- Zr3Ag2Ga4 (space group C2/m): r2SCAN meta-GGA volume-normalized absorption cross section of a small nanosphere in water (400–700 nm) 13 μm²/μm³, volume-normalized absorption cross section of a small nanosphere in water (700–1350 nm) 4.8 μm²/μm³
- Y2GaSb (space group No. 63): r2SCAN+rVV10 ω_p 2.41 eV, root-mean-square Fermi velocity 4.51 ×10⁵ m/s, resistivity–mean free path product (ρλ) 39.8 ×10⁻¹⁶ Ω m², minimum plasma frequency 1.32 eV, plasma frequency along the direction where it is highest 2.83 eV, electrical resistivity times electron mean free path (ρ·λ) for transport along the best axis 28.9 ×10⁻¹⁶ Ω m²
- Zr2NbRh5 (space group No. 55): r2SCAN meta-GGA principal EFG component V_zz at the Zr site -1.39 ×10²¹ V/m², (V_xx − V_yy)/V_zz at the Zr site 0.02, size of the Zr NMR quadrupolar coupling C_Q 5.93 MHz, position of the highest-frequency peak in the zirconium NQR spectrum 1.78 MHz, principal EFG component V_zz at the Nb site 5.45 ×10²¹ V/m², (V_xx − V_yy)/V_zz at the Nb site 0.64
- Nb2CN (space group Amm2): r2SCAN meta-GGA volume per atom 12 Å^3/atom